Within r2SCAN, Sc4TaRu5 intermetallic (No. 123) is found to have an energy above the hull (EAH) of 18 meV per atom, an atomization energy per atom of 6.18 eV per atom, a density of states at the Fermi level of 0.49 per eV per atom, an unrenormalized Sommerfeld coefficient γ0 of 11.6 mJ/(mol K²), a crystal density of 8.90 g/cm³ and a heat of formation with spin-orbit effects included of -0.624 eV per atom.